La8ZnSi2 (C2/m) was studied in r²SCAN (remark: metallic, and in good metals electrons carry most of the heat), where its ratio of bulk to shear moduli (K/G) equals 3.31, its compressional wave velocity equals 2.86 km/s, its sound velocity vT (shear mode) equals 1.33 km/s, its vm equals 1.49 km/s, its Debye temperature equals 143 K and its κ_min equals 0.32 W/m·K.